Computed values

r2SCAN run on terbium iron gallium sulfide Tb3FeGaS7 [P6_3] (remark: 4f levels left out) finished: computed min. direct gap = 0.90 eV
HSE06 run on lead zirconium titanium oxide Pb3Zr2TiO9 [P3m1] finished: computed min. direct gap = 4.01 eV, computed band gap with SOC = 3.75 eV, computed smallest same-k valence-to-conduction gap with SOC = 3.75 eV
rVV10 run on Na2B8O13 [P2_1/c] finished: computed min. direct gap = 5.24 eV
HSE06 run on sodium zinc indium telluride NaZn2InTe4 [I-42m] finished: computed min. direct gap = 1.84 eV, calculated density = 4.86 g/cc, energy relative to competing phases = 42 meV per atom
G₀W₀@PBE run on rubidium silver vanadium sulfide Rb2AgVS4 [Fddd], after r2SCAN+rVV10 structural relaxation finished: computed min. direct gap = 2.87 eV
r2SCAN run on barium tin oxide BaSn2O3 [Pnn2] finished: computed min. direct gap = 1.62 eV, computed band gap with SOC = 0.90 eV
r2SCAN run on TaO3H [P1] finished: computed min. direct gap = 3.31 eV, computed band gap with SOC = 3.15 eV; vs measured: TaO3H (phase not stated): optical gap 4.7 eV (powder, described as N-doped, UV-vis diffuse reflectance)
HSE06 run on AlCuGeSe4 [I-4] finished: computed min. direct gap = 2.13 eV